First-principles data

vanadium aluminium carbide MAX phase
functional: r2SCAN
root-mean-square Fermi velocity: 0.34 ×10⁶ m/s
Allen–Dynes logarithmically averaged phonon energy: 33 meV
Allen–Dynes root-mean-square phonon frequency ω2: 43 meV
Eliashberg function moment 2∫ω α²F(ω) dω: 640 meV²
median phonon energy weighted by α²F(ω)/ω: 32 meV
maximum phonon energy: 90 meV